Calculated properties

| Crystal | Symmetry | Functional | Unit cell volume (hexagonal axes) [Å³] | Number of atoms in the cell |
|---|---|---|---|---|
| CoFeO₃ | No. 161 | DFT-PBE | 279.9 | 30 |